PBE gives orthorhombic Lu3O4Cl (Cmcm, #63) a density of 8.73 g/cm³, an energy above competing phases of 58 meV/atom and a cohesive energy of 6.59 eV/atom.